Simulation summary

Calculations on tetragonal Y6Co4NiPd (space group I4/mmm) (+2.4% uniaxial strain along [100], other dimensions held) with r²SCAN (remark: without LO-TO splitting) yield a top zone-centre optical mode of 188 1/cm.